{"compound": "ZrPt6Ag", "space_group": "P4/mmm", "method": "MS-PBEl", "formation energy [eV per atom]": -0.56}
{"compound": "Ni4Ge", "space_group": "P-1, no. 2", "system": "on the lattice of Pd4Ge", "method": "GGA-PBEsol", "density of states within about 0.2 eV of the Fermi level [states/eV per atom]": 1.668}
{"compound": "YRhB4", "space_group": "I4/mmm, no. 139", "method": "r²SCAN", "field gradient Vzz (Rh) [×10²¹ V/m²]": 3.99, "field gradient's asymmetry (Rh)": 0.14}
{"compound": "α-Sb2Te3", "method": "HSE06 with spin-orbit coupling", "inversion energy by HSE06 (negative if inverted) [eV]": -0.35, "band gap by HSE06 with spin-orbit coupling [eV]": 0.19, "topological band gap by HSE06 [eV]": 0.00}